| compound | symmetry | system | functional | remark | result |
|---|---|---|---|---|---|
| monoclinic intermetallic Ba8NiAg2 | C2/m, No. 12 | - | r2SCAN+rVV10 | - | worst-axis resistivity scaling figure of merit ρ0 × λ 70.7 ×10⁻¹⁶ Ω m²; transport spin polarization -28 % |
| orthorhombic Am2KFr2Si4O14 | Cmmm, No. 65 | - | r2SCAN meta-GGA | - | nearest-neighbour Si–O distance 1.61 Å; nearest-neighbour Am–O distance 2.11 Å; nearest-neighbour K–O distance 2.86 Å; nearest-neighbour Fr–O distance 3.25 Å |
| tetragonal calcium silver oxide CaAg2O4 | I4_1/a, No. 88 | oxygen self-interstitial | r2SCAN with HSE06 band edges | - | emission bandwidth at 300 K for electron capture by a center of charge +1 0.27 eV |
| rhombohedral rubidium lithium cerium bromide RbLi2CeBr6 | R-3, No. 148 | - | r2SCAN+U | - | E_hull 31 meV/atom; density 3.31 g cm⁻³ |
| a-Nb0.9Ga0.1O2.4–gallium nitride interface | - | - | r2SCAN with hybrid band edges | a learned potential made the glass; this method failed a lab check: barrier for electrons | conduction band step from GaN to Nb0.9Ga0.1O2.4 0.896 eV |
| trigonal barium calcium telluride Ba2CaTe3 | P-3m1, No. 164 | T = 300 K | r2SCAN+rVV10 | - | 50% quantile of the κL-weighted phonon frequency distribution for a 100 nm grain size 54 cm^-1; 90% quantile of the κL-weighted phonon frequency distribution for a 100 nm grain size 91 cm^-1 |
| tetragonal ordered LaAu2Ge0.5Si1.5 | P-4m2, No. 115 | - | r2SCAN meta-GGA | - | magnitude of the Ge quadrupole coupling constant 44.2 MHz; position of the highest-frequency peak in the germanium NQR spectrum 7.37 MHz |
| orthorhombic intermetallic CaAlSn | Pnma, No. 62 | - | r2SCAN meta-GGA | - | worst-axis resistivity scaling figure of merit ρ0 × λ 33.1 ×10⁻¹⁶ Ω m² |